Calculated properties

With r2SCAN meta-GGA, we obtain for a neutral Ge vacancy (6-fold site) in Ni6HfGe4 in P-6m2 (33-atom cell) a mean outward shift of the defect site's first shell of neighbours of -0.056 Å and a largest shift of a host atom of 0.226 Å.
With r2SCAN meta-GGA, we obtain for a neutral Pd vacancy (next to 8 Pd and 4 Y) in CaYPd6 in P4/mmm (32-atom cell) a mean outward shift of the defect site's first shell of neighbours of -0.025 Å and a largest shift of a host atom of 0.061 Å.
With r2SCAN meta-GGA, we obtain for a neutral barium vacancy (10-fold site) in Ba₂As (barium arsenide) in Pnma, orthorhombic (24 atoms per supercell) a mean outward shift of the defect site's first shell of neighbours of -0.141 Å and a largest shift of a host atom of 0.690 Å.
With r2SCAN meta-GGA, we obtain for a neutral antimony vacancy (site 7 of 8) in Ga₅Al₃Sb₈ (gallium aluminum antimonide) in Cm, monoclinic (48 atoms per supercell) a mean outward shift of the defect site's first shell of neighbours of -0.435 Å and a largest shift of a host atom of 0.815 Å.
With r2SCAN meta-GGA, we obtain for a neutral Sc vacancy in ScAu4Zn3 in P4/mmm (32-atom cell) a mean outward shift of the defect site's first shell of neighbours of -0.091 Å and a largest shift of a host atom of 0.148 Å.
Calculations on a neutral germanium vacancy (site 3 of 4) in Rh₃IrGe₄ (rhodium iridium germanide) in Pm, monoclinic (32 atoms per supercell) with r2SCAN meta-GGA yield a mean outward shift of the defect site's first shell of neighbours of -0.003 Å and a largest shift of a host atom of 0.104 Å.
Calculations on a neutral carbon-on-silicon antisite defect (site 2 of 3) in Hf₂WSi₃C₆ in P3m1, trigonal (36 atoms per supercell) with r2SCAN meta-GGA yield a mean outward shift of the defect site's first shell of neighbours of -0.246 Å and a largest shift of a host atom of 0.255 Å.
Calculations on a neutral barium vacancy in intermetallic BaCaLa₂Rh in P4/mmm, tetragonal (30 atoms per supercell) with r2SCAN meta-GGA yield a mean outward shift of the defect site's first shell of neighbours of -0.105 Å and a largest shift of a host atom of 0.300 Å.
With r2SCAN meta-GGA, we obtain for a neutral silver-on-indium antisite defect in intermetallic ZrAg₂In in P4mm, tetragonal (32 atoms per supercell) a mean outward shift of the defect site's first shell of neighbours of -0.024 Å and a largest shift of a host atom of 0.080 Å.